DFT-r2SCAN predicts that VO2F (space group Cc) has an isochoric heat capacity (50 K) of 9.6 J/(mol K), an isochoric heat capacity (100 K) of 30.0 J/(mol K), an isochoric heat capacity (200 K) of 59.2 J/(mol K), an isochoric heat capacity (298 K) of 73.6 J/(mol K), an isochoric heat capacity (600 K) of 90.8 J/(mol K) and an isochoric heat capacity (1000 K) of 96.0 J/(mol K).